Simulation summary

LaLuZn2 [P4/mmm] by r2SCAN meta-GGA (remark: the magnetic order is undecided) => net magnetic moment μ 0.12 μB per atom
LiZnN [F-43m] by r2SCAN meta-GGA => net magnetic moment μ 0.00 μB per atom
ZrTiSe4 [P2/m] by r2SCAN+D3 => net magnetic moment μ 0.00 μB per atom
SbICl2 [P-1] by r2SCAN+rVV10 => net magnetic moment μ 0.00 μB per atom
Sc2ReC2 [C2/m] by r2SCAN+rVV10 => net magnetic moment μ 0.00 μB per atom
Co5InGa4 [R-3m] by r2SCAN meta-GGA => net magnetic moment μ 0.20 μB per atom
LiTlO2 [I41/amd] by r2SCAN meta-GGA => net magnetic moment μ 0.00 μB per atom
skutterudite IrP3 [Im-3] by r2SCAN meta-GGA => net magnetic moment μ 0.00 μB per atom
Fe4Ni5Ge3 [Imm2] by r2SCAN meta-GGA => net magnetic moment μ 1.05 μB per atom
Na2GeO2Te [P21] by r2SCAN meta-GGA => net magnetic moment μ 0.00 μB per atom
RbTl4Br5 [P3m1] by r2SCAN meta-GGA => net magnetic moment μ 0.00 μB per atom
CsAuS3 [P21/c] by DFT (PBEsol) => net magnetic moment μ 0.00 μB per atom